Computed values

Formula & Space group & Functional & Result \\
\hline
orthorhombic KO$_{4}$YZr & No. 59 & HSE06 & calculated bandgap energy 5.85 eV \\
orthorhombic GaRh$_{2}$Sr$_{3}$ & No. 62 & r2SCAN & DOS at E$_{F}$ 0.54 per eV per atom \\